DFT results

Compound; Space group; Method; Result
AlLu₂ScO₆; C2/m; HSE06; "volume of the conventional unit cell (20 atoms) 222.9 Å³; volume per atom 11.14 Å³"
Nb2FeB2; P4/mbm; MACE-MPA-0 (machine-learned potential); "volume of the conventional unit cell 112.5 Å³; number of formula units Z 2"
Ru₄TaGe₃; I4/mmm; PBEsol; "volume of the conventional unit cell (16 atoms) 224.8 Å³; volume per atom 14.05 Å³"
NiCuAl2; P4/mmm; PBEsol; volume of the conventional unit cell (4 atoms) 49.29 Å³
PdAuAg; I4mm; optB88-vdW; "volume of the conventional unit cell 101.0 Å³; number of atoms in the cell 6; volume per atom 16.84 Å³"
Al₂AgTa; P4/mmm; OFR2; volume of the conventional unit cell (Z = 1) 64.60 Å³
α-Zr; -; MEAM (force field); volume of the conventional unit cell (2 atoms) 46.33 Å³
Al₈Ga₄PtNiLa₂; I4/mmm; r2SCAN; volume of the conventional unit cell (32 atoms) 588.7 Å³